Simulation summary

DFT-LDA gives Co2Ag2CuIr (C2/m, No. 12) (remark: another spin order may be lower) a total magnetic moment of 4.01 μB/formula unit.
r2SCAN meta-GGA gives InTa2S4 (Pmm2) a total magnetization of 0.00 μB per formula unit.
DFT (PBE) predicts that CuHS (P212121) has a net moment of 0.00 μB/formula unit.
r2SCAN+rVV10 predicts that C8H12Cl4N4O2V2 (P-1, No. 2) has a magnetic moment of 2.00 μB/formula unit.